C5H8IN3 in P21/c was studied in r²SCAN+rVV10, where its average electron effective mass equals 4.70 m_e.
Rb2Dy4Cu4S9 (rubidium dysprosium copper sulfide) in C2/m, No. 12 was studied in r²SCAN shifted to the HSE06 gap, where its static refractive index n(0) equals 2.47, its ε_inf equals 6.10, its refractive index at 589 nm equals 2.66, its optical birefringence (λ → ∞) equals 0.112, its 589 nm birefringence equals 0.159 and its direct-transition absorption onset at α = 1 × 10⁴ cm⁻¹ equals 2.90 eV.
HgNbCl4 (mercury niobium chloride) in P4/mcc, No. 124 was studied in r²SCAN+rVV10, where its formation energy per atom equals -1.3 eV atom⁻¹.
Sr3AuN (strontium gold nitride) in Pm-3m, No. 221 was studied in r²SCAN+rVV10, where its formation energy per atom equals -0.7 eV atom⁻¹.
Within r2SCAN, ordered Mg0.75Hg0.25O in Cmmm, No. 65 is found to have a pressure dependence ∂νi/∂P of the highest-frequency vibration of 5.0 cm-1/GPa, a Grüneisen parameter γi of the highest-wavenumber mode of 1.33, a minimum mode Grüneisen parameter for frequencies at or above 50 cm-1 of 1.12 and a B0 of 154 GPa.
Nb2CoC2 (niobium cobalt carbide) in I4/mmm, No. 139 (double counting: fixed, bands: pbesol, kelvin: 600) was studied in PBEsol+DMFT at 600 K with a fixed double counting, where its share of the density of states projected onto magnetic ions at the poorer gap edge in dynamical mean-field theory (0 if there is no gap or a wide band sets it) equals 0.00 %.
Within r2SCAN, Rb2SnF8 in C2/m is found to have an electron effective mass for density of states calculations of 38 m_e, a CB effective density of states at room temperature of 6e+21 cm^-3, a spacing of the two lowest CBs of 2.78 eV, a hole eff. mass of 13 m_e, a mh* (DOS) of 16 m_e and an effective density of states for holes at room temperature of 1.6e+21 cm^-3.
Fe in Fm-3m, No. 225 was studied in rVV10, where its average DOS within approximately ±0.2 eV of the Fermi level equals 1.470 states/eV per atom, its mean carrier speed at the Fermi energy equals 3.738 10⁵ m/s, its spin polarization P close to the Fermi level equals 10.51 % and its largest local magnetic moment (spin contribution) equals 0.974 Bohr magnetons. When Fe (γ (fcc), Fm-3m) is measured, the ordered moment is 0.7 μB (for Fe, approximate, metastable γ-Fe at low temperature).
Within r²SCAN+rVV10, a C18H12F4MnN2O6(10-1) slab in P-1, No. 2 (H-terminated, with CN (out of CNF), CH (out of CH2O2F), CH, C, C (out of CH) and 2 H beneath, from the bulk band edges) is found to have a surface EA of 3.5 eV.
A (011)-oriented surface of Ba4Ti11O26 (barium titanium oxide) in P1, No. 1 was studied in r²SCAN+U, where its γ_surf equals 0.9 J m⁻².
1L GaS supported on Sn(101) was studied in r²SCAN+rVV10 with HSE06 band edges (remark: this method failed a lab check: a barrier's change between two contacts, against spectra), where its n-SBH equals 0.57 eV and its p-SBH equals 2.705 eV.
1:2 ordered perovskite Ba3CoNb2O9 (at 600 K) was studied in r²SCAN+U, where its lattice contribution to the thermal conductivity equals 2.6 W/mK, its lattice thermal conductivity without isotope scattering equals 2.6 W/mK, its phonon thermal conductivity κph in grains of size 100 nm equals 2.3 W/mK, its lattice thermal diffusivity (D_lat) equals 0.92 mm²/s, its volumetric specific heat at constant volume equals 2.85 MJ/(m³ K) and its anharmonic phonon linewidth as a percentage of phonon frequency (weighted by heat capacity) equals 5.0.
Within r²SCAN with HSE06 band edges, a Fe-for-Al substitution (Fe_Al) in AgCd2AlS4 (silver cadmium aluminum sulfide) in I-42m, No. 121 is found to have a (−/0) level relative to the valence band maximum of 1.97 eV and a (−/0) level's depth below the conduction band minimum of 0.50 eV.
C on Si's site in SiB3 in Imma (site 8i at 0.23 0.25 0.56, in the growth that favours it most) was studied in r²SCAN with HSE06 band edges, where its E_form at the VBM (q = 0) equals 2.44 eV, its E_form at the VBM (q = -1) equals 4.13 eV and its E_form at the VBM (q = -2) equals 6.48 eV.
AcGeIZn in R-3m, No. 166 was studied in r²SCAN+rVV10, where its energy above the ground-state hull equals 69 meV per atom, its cohesion energy equals 3.71 eV atom⁻¹, its calculated density equals 6.58 g/cm^3 and its energy of formation including the spin-orbit interaction equals -0.944 eV atom⁻¹.
Within r2SCAN, CaO9P3 in C222_1, No. 20 is found to have a stiffness matrix element C44 of 12.7 GPa, a stiffness matrix element C55 of 24.5 GPa and a stiffness matrix element C66 of 22.9 GPa.